Simulation summary

- Nd₃Ga₃Ge₂O₁₀S₃ [P6̄2c]: r²SCAN+D4 a-axis lattice constant 10.026 Å, unit-cell edge length c 7.337 Å [measured: a = 10.016, c = 7.337 Å (hexagonal, single crystal)]